Simulation summary

[r²SCAN] Ba6ZrO8 (space group Fm-3m), (410) surface: surface energy = 0.58 J/m²
[r²SCAN] orthorhombic Sr2Si (space group Pnma), (001) surface: surface energy = 0.58 J/m²
[r2SCAN+rVV10] orthorhombic ZnGeN2 (space group #33), (210) face (remark: may be polar): surface energy = 2.20 J/m²
[r²SCAN] Ag2TeS3 (space group Cc), (010) surface, ending in S over Ag and S: surface energy = 0.32 J/m²
[r2SCAN+rVV10] Ge(SO3)(SeO3) (space group P213), (111) surface: surface energy = 0.91 J/m²
[r²SCAN] L12 ZrIr3, (221) face: surface energy = 2.83 J/m²
[r²SCAN] T2-V5SiB2, (112) face: surface energy = 3.47 J/m²
[r2SCAN+rVV10] Sm3WO6Cl3 (space group P63/m), (12-30) surface: surface energy = 0.84 J/m²
[r2SCAN+rVV10] Bi4In2Se9 (space group P-3c1), (01-13) surface (remark: perhaps lowered by a distortion): surface energy = 0.42 J/m²
[r²SCAN] CsAlTe2 (space group #15), (010) face: surface energy = 0.09 J/m²
[r²SCAN] LaZrSbO6 (space group #33), (001) face: surface energy = 1.29 J/m²
[PET-OMAD-S (machine-learned potential)] Zr2GaC (space group R-3m), (11-20) surface, 6.6 Å film: surface energy = 2.23 J/m²